Simulation summary

Compound, Space group, System, Functional, Remark, Result, experiment
C₄H₈N₁₀O₄, P2₁/c, -, r2SCAN+rVV10, -, energy of formation -0.33 eV per atom, -
Ba2Mg2As2O, C2/m, electrons, r2SCAN + SOC, -, Seebeck coefficient at 600 K (doping 1e+18 per cm³) -477 μV/K; Seebeck coefficient at 600 K (doping 1e+19 per cm³) -282 μV/K; Seebeck coefficient at 600 K (doping 1e+20 per cm³) -115 μV/K, -
monoclinic Cu2GeS3, Cc, -, PET-OMat-S+D3(BJ) (machine-learned potential), -, energy of formation -0.39 eV per atom, "formation enthalpy = -213.7 kJ/mol (298 K, EMF)"
Cs2 Ga1 I6 Y1, Fm3̄m, -, r2SCAN+rVV10, -, nearest neighbours (Y–I) 3.00 Å; nearest neighbours (Ga–I) 3.11 Å; nearest neighbours (Cs–I) 4.32 Å, -
Br7 Cs2 Ge2 Rb1, C2/m, Ba-on-Cs substitution (Ba_Cs), r2SCAN+rVV10 with HSE06 band edges, further charges may be stable, zero phonon line (hole capture at charge 0) 1.43 eV; relaxation energy (hole capture at charge 0) 1.49 eV; mean phonon energy (hole capture at charge 0) 8 meV; lower bound on the Huang Rhys factor (hole capture at charge 0) 189.3; classical barrier to nonradiative capture (hole capture at charge 0) 0.00 eV, -
"a-Si₀.₄₁₅N₀.₅₈₅:H (25.8 at.% H, 2.3 g/cm3)", -, -, r2SCAN+rVV10, a learned potential made the glass, pressure -2.5 GPa, -
CrB-type HfAl, -, -, PBEsol + SOC, -, plasma energy (a) 6.2 eV; plasma energy (b) 3.3 eV; plasma energy (c) 3.6 eV, -
cubic dicalcium stannide, Fm3̄m, "uniaxially strained by +2% along [001], zero transverse strain", PET-OMat-S+D3(BJ) (machine-learned potential), -, "energy relative to the unstrained cell 2.774 meV/atom; uniaxial stress, positive in tension 1.274 GPa", -
Al1 Mn2, Cmcm, -, r2SCAN, -, elastic constant (C11) 107 GPa; elastic constant (C12) 54.2 GPa; elastic constant (C13) 42.8 GPa; elastic constant (C22) 98.0 GPa; elastic constant (C23) 60.9 GPa; elastic constant (C33) 125 GPa, -
Na1 Nb2 O8 W1, P1̄, -, HSE06, -, calculated band gap 0.88 eV, -
SrCrO3, P21/m, -, r2SCAN+U, -, elastic constant (C11) 284 GPa; elastic constant (C12) 90.2 GPa; elastic constant (C13) 98.4 GPa; elastic constant (C22) 323 GPa; elastic constant (C23) 88.4 GPa; elastic constant (C33) 278 GPa, -
Cu1 Pt2 S4, P2/m, -, r2SCAN, -, distance to the next valence band 0.49 eV, -
Sr2Rh2Cu, Immm, -, r2SCAN, -, shear modulus 29.7 GPa; Young's modulus 78.1 GPa; Poisson ratio 0.31; density 6.66 g/cm³; hydrostatic bulk modulus 67.5 GPa; universal anisotropy index 0.56, -
Co1 Cs2 H6 Rb1, Fm3̄m, -, r2SCAN, -, gap slope with pressure 89.7 meV/GPa; calculated gap slope with log volume -2.16 eV; calculated least direct gap slope with log volume -2.35 eV; hydrostatic bulk modulus 24.1 GPa, -
Rh2 Sn1 V1, I4/mmm, -, r2SCAN, -, log moment slope with log volume 1.42; hydrostatic bulk modulus 190 GPa, -
L10 CoNi(110) slab, P4/mmm, film 6.9 angstroms in thickness, PBEsol, -, density of states within about 0.2 eV of the Fermi level 1.319 states/eV per atom; spin polarisation near the Fermi level -71.20 %; largest spin moment on one atom 1.921 μB, -